Crystal & Symmetry & Theory & Result \\
\hline
Ca$_2$NiP & Amm2 & SevenNet-0 (machine-learned potential) & unit cell volume 172.1 Å³; number of atoms in the cell 8 \\
Ti$_2$TaW$_3$ & P3m1 & DFT-PBEsol & cell volume V 95.97 Å³; number of formula units Z 1 \\